Nb₃Pt₅ in P4/mmm, No. 123 by PET-OMat-S (machine-learned potential) → unit cell volume 130.4 Å³, number of atoms in the cell 8
AgLiMnAsTe₄ in I4̄, No. 82 by PET-OMat-S (machine-learned potential) → unit cell volume (Z = 2) 505.7 Å³
Sn₂SSe in Pmn2₁, No. 31 by vdW-DF → volume of the conventional unit cell (8 atoms) 243.5 Å³
ZrIrSn in P-62c by DFT-r2SCAN → unit cell volume 345.8 Å³, number of formula units Z 6
tetragonal CsN₃ by DFT-HSE06 → unit cell volume (Z = 4) 361.4 Å³, volume per atom 22.59 Å³
Ca₇SiN₆ in Pbcn, No. 60 by DFT-r2SCAN → unit cell volume (Z = 4) 850.1 Å³
CaVO₂ in I4₁/amd, No. 141 by r2SCAN+U → unit cell volume (Z = 4) 188.5 Å³, volume per atom 11.78 Å³
SrSn₂P₂ in R3̄m, No. 166 by HSE06+D3 → conventional cell volume (hexagonal axes, Z = 3) 367.2 Å³, volume per atom 24.48 Å³
(N₂O)(Br₂) in P2₁, No. 4 by r2SCAN+rVV10 → cell volume V 226.6 Å³, number of formula units Z 2
Cd₃S₂Te in P3̄m1, No. 164 by DFT-PBE → volume of the unit cell 139.7 Å³, number of formula units Z 1
pyrite-type MgO₂ by RPBE → unit cell volume (12 atoms) 121.0 Å³
NbWSe2Te2 in P3m1 by optB88-vdW → conventional cell volume (Z = 1) 150.5 Å³, volume per atom 25.08 Å³
CaY₈ in I4/mmm, No. 139 by DFT-PBEsol → cell volume 568.0 Å³, number of atoms in the cell 18
Mn6Zn7 in R-3m by MACE-MPA-0 (machine-learned potential) (remark: not the ground state) → unit cell volume (hexagonal axes, Z = 3) 546.2 Å³
CaLa₂Zn in Immm, No. 71 by PET-OMAD-S (machine-learned potential) → unit cell volume (Z = 2) 235.2 Å³, volume per atom 29.40 Å³
Ag2GaAl4 in R-3m by DFT-r2SCAN → unit cell volume (hexagonal axes, Z = 3) 345.4 Å³